First-principles data

* MgCd2ZnTe4 [P3m1, No. 156]: PET-OMAD-S (machine-learned potential) (remark: without LO-TO splitting) top zone-centre optical mode 265 cm-1
* Li6Nb2O7 [P-1, No. 2]: DFT-HSE06 computed minimum direct energy gap 1.41 eV
* SrScPt2Ga4 [Amm2]: DFT-r2SCAN B0 90 GPa
* SiO2(01-11) (P3221) on PbS(110) (Fm-3m): r²SCAN+rVV10 smallest cross-interface atomic separation 2.11 Å
* KUH2Cl8 [P-1]: r²SCAN+rVV10 U local moment 1.08 μB
* Sr3BiN(100) (Pm-3m) on top of BaCO3(101) (Pnma): r²SCAN+rVV10 with HSE06 band edges valence-band edge of Sr3BiN above that of BaCO3 4.12 eV, conduction-band edge of Sr3BiN above that of BaCO3 -1.42 eV
* Cu2NiSnO4 [P2/m, No. 10], temp. 300 K: r²SCAN+U median group velocity vg of the heat carriers in the most thermally resistive direction 2.2 km s⁻¹, median lifetime of heat-carrying phonons along the direction of lowest thermal conductivity 40 ps
* RhIrGa2 [Fm-3m, No. 225]: DFT-r2SCAN n(Ga 4p) per atom summed over filled states 2.1, gallium 4p band centre (filled states only, Fermi level at zero) -5.35 eV
* HfPdIn5 [P4/mmm]: DFT-r2SCAN average volume per atom 22.1 Å³/atom
* TlAgCeBr6 [P-31c, No. 163]: r²SCAN+rVV10 n(Ce 4f) per atom summed over filled states 1.0, centre of gravity of the occupied Ce 4f states with respect to the top of the valence band -1.44 eV, n(Br 4p) per atom summed over filled states 5.3, centre of gravity of the occupied Br 4p states with respect to the top of the valence band -2.22 eV
* TlClO3 [R3m, No. 160]: DFT-r2SCAN (remark: signs depend on the cell's orientation) linear electro-optic coefficient r51 7.56 pm/V, linear electro-optic coefficient r13 4.67 pm/V, linear electro-optic coefficient r22 -4.53 pm/V, linear electro-optic coefficient r33 -4.47 pm/V
* Co3NiGa4 [P4/mmm, No. 123]: DFT-r2SCAN Curie–Weiss temperature 25 K